DFT results

Formula & Symmetry & Theory & Result \\
\hline
Rh$_{8}$Al & No. 139 & r²SCAN & bare Drude plasma energy 4.66 eV; minimum unscreened plasma energy over polarizations 4.51 eV; lowest-energy plasmon 22.66 eV; plasmonic figure of merit −ε′/ε″ at 633 nm 0.87; solar absorptance α$_{s}$ (opaque) 21 %; daylight transmission at 10 nm thickness 13 % \\
Sr$_{2}$Pt$_{3}$AgGe$_{4}$ & No. 115 & r²SCAN & bare Drude plasma energy 4.58 eV; minimum unscreened plasma energy over polarizations 2.88 eV; lowest-energy plasmon 13.07 eV; plasmonic figure of merit −ε′/ε″ at 633 nm 0.80; solar absorptance α$_{s}$ (opaque) 36 %; daylight transmission at 10 nm thickness 39 % \\
Eu3HgO & Pm-3m & r²SCAN+rVV10 & bare Drude plasma energy 2.92 eV; lowest-energy plasmon 8.34 eV; solar absorptance α$_{s}$ (opaque) 50 %; daylight transmission at 10 nm thickness 40 %; mean imaginary part of the interband dielectric function from 800 to 2500 nm 23 \\
Sc$_{2}$VAuN & No. 123 & r²SCAN & bare Drude plasma energy 2.32 eV; lowest-energy plasmon 13.26 eV; solar absorptance α$_{s}$ (opaque) 48 %; daylight transmission at 10 nm thickness 30 %; mean imaginary part of the interband dielectric function from 800 to 2500 nm 27 \\
PtB & No. 2 & r²SCAN & bare Drude plasma energy 5.48 eV; minimum unscreened plasma energy over polarizations 4.37 eV; lowest-energy plasmon 23.47 eV; threshold photon energy ħω_ib for interband absorption 0.43 eV; solar absorptance α$_{s}$ (opaque) 51 %; daylight transmission at 10 nm thickness 26 % \\
HfRh$_{6}$Ge$_{3}$P & No. 187 & r²SCAN & bare Drude plasma energy 3.08 eV; minimum unscreened plasma energy over polarizations 3.00 eV; lowest-energy plasmon 21.17 eV; solar absorptance α$_{s}$ (opaque) 48 %; daylight transmission at 10 nm thickness 19 %; hyperbolic bandwidth 0.00 eV \\
Hf3SnCN & P-3m1 & r²SCAN & bare Drude plasma energy 3.61 eV; minimum unscreened plasma energy over polarizations 2.15 eV; lowest-energy plasmon 18.37 eV; plasmonic figure of merit −ε′/ε″ at 633 nm 0.11; solar absorptance α$_{s}$ (opaque) 42 %; daylight transmission at 10 nm thickness 21 % \\
AgGa$_{4}$Al$_{5}$ & No. 12 & r²SCAN & bare Drude plasma energy 9.19 eV; minimum unscreened plasma energy over polarizations 7.92 eV; lowest-energy plasmon 14.50 eV; plasmonic figure of merit −ε′/ε″ at 633 nm 2.6; solar absorptance α$_{s}$ (opaque) 9 %; daylight transmission at 10 nm thickness 9 % \\